First-principles data

Task: estimate the MACE-MPA-0 (machine-learned potential) result for Ta7NbPt2 [Amm2].
Answer: unit-cell volume 352.3 Å³ and number of formula units Z 2

Task: estimate the PET-OMAD-S (machine-learned potential) result for Cs2AgSbF6 [Fm-3m].
Answer: unit cell volume 782.2 Å³, number of atoms in the cell 40 and volume per atom 19.55 Å³

Q: What does DFT-PBEsol give for tetragonal BaAg2F8 [I422, #97]?
A: The unit-cell volume (22 atoms) is 389.6 Å³.

Q: What does SevenNet-l3i5 (machine-learned potential) give for monoclinic Ag2B2Te3Se [C2, #5]?
A: The unit cell volume (16 atoms) is 375.6 Å³.

Q: What does r2SCAN+rVV10 give for tetragonal ZrP2S6 [P4_2/m, #84]?
A: The unit cell volume is 426.8 Å³, the number of atoms in the cell is 18 and the volume per atom is 23.71 Å³.

Task: estimate the PET-OMat-S+D3(BJ) (machine-learned potential) result for trigonal ordered CrS1.5Se0.5 [P3m1, #156].
Answer: cell volume V 95.74 Å³, number of atoms in the cell 6 and volume per atom 15.96 Å³

Task: estimate the DFT-PBEsol result for Hf3ZrSe6 [R-3].
Answer: unit cell volume (hexagonal axes) 668.7 Å³ and number of formula units Z 3

Task: estimate the DFT-r2SCAN result for orthorhombic TaPdPt [Ama2, #40].
Answer: unit cell volume 191.5 Å³ and number of atoms in the cell 12

Task: estimate the DFT (LDA) result for In2GaNAs2 [P3m1].
Answer: cell volume V (Z = 1) 128.0 Å³

Q: What does DFT-PBEsol give for tetragonal La5CSe4 [I4, #79]?
A: The cell volume is 521.0 Å³, the number of formula units Z is 2 and the volume per atom is 26.05 Å³.

Task: estimate the SCAN+rVV10 result for triclinic C42H24N16Te2 [P-1, #2].
Answer: unit cell volume (84 atoms) 971.9 Å³ and volume per atom 11.57 Å³

Task: estimate the DFT-r2SCAN result for cubic Sr2CaMoO6 [Fm-3m, #225].
Answer: unit cell volume 560.8 Å³ and number of formula units Z 4

Q: What does PET-MAD-S 1.6 (machine-learned potential) give for zinc-blende Si0.5Sn0.5?
A: The unit-cell volume is 219.2 Å³, the number of atoms in the cell is 8 and the volume per atom is 27.40 Å³.

Q: What does PBE+U give for monoclinic SrCa3Fe2O6 [Cm, #8]?
A: The volume of the unit cell is 335.3 Å³ and the number of formula units Z is 2.

Q: What does SevenNet-0+D3(BJ) (machine-learned potential) give for C28Cl14O6 [P21/c]?
A: The unit cell volume (Z = 2) is 1566 Å³.

Task: estimate the DFT-r2SCAN result for orthorhombic IrAsS [Pmn2_1, #31].
Answer: unit-cell volume 101.5 Å³, number of formula units Z 2 and volume per atom 16.92 Å³

Task: estimate the DFT-PBEsol result for antiperovskite MgCo3C [Pm-3m].
Answer: unit cell volume (Z = 1) 51.84 Å³ and volume per atom 10.37 Å³

Q: What does TM give for L10 FePt [P4/mmm]?
A: The unit cell volume is 27.02 Å³ and the number of atoms in the cell is 2.

Task: estimate the r2SCAN+rVV10 result for tetragonal SrHfO3 [P4mm, #99] (remark: doubtful).
Answer: unit cell volume (Z = 1) 68.75 Å³

Task: estimate the LAK result for monoclinic BaGa4Se7 [Pc, #7].
Answer: volume of the unit cell (24 atoms) 675.8 Å³

Q: What does DFT-r2SCAN give for cubic Ni3AuO [Pm-3m, #221]?
A: The volume of the unit cell is 56.49 Å³ and the number of formula units Z is 1.

Task: estimate the DFT-PBEsol result for SiGe [I-4m2].
Answer: cell volume 66.54 Å³ and number of formula units Z 2

Task: estimate the DFT-r2SCAN result for rhombohedral ZnPtF6 [R-3, #148].
Answer: conventional cell volume (hexagonal axes) 295.0 Å³ and number of formula units Z 3

Task: estimate the DFT-r2SCAN result for tetragonal Li2SnH6 [P4_2/mnm, #136].
Answer: unit cell volume (18 atoms) 177.8 Å³ and volume per atom 9.880 Å³